DFT results

With DFT (r2SCAN), we obtain for YUO4 (I41/amd) a unit cell volume of 303.5 Å³ and a number of atoms in the cell of 24. With r2SCAN+rVV10, we obtain for AsTeF (P2_1, no. 4) a conventional cell volume (18 atoms) of 434.9 Å³. Calculations on SnGeO4 (I-4m2) with vdW-DF-C09 yield a unit cell volume of 152.1 Å³ and a number of formula units Z of 2. Calculations on Zn2TeSe (C2, no. 5) with PET-OMAD-S+D3(BJ) (machine-learned potential) yield a unit cell volume of 194.1 Å³ and a number of formula units Z of 2.